Simulation summary

formula & symmetry & method & result \\
\hline
HfTi7Mo6 & Pm & r2SCAN & conventional cell volume 229.7 Å³; number of formula units Z 1 \\
YAgSi & P63/mmc & PBEsol & conventional cell volume (6 atoms) 120.0 Å³ \\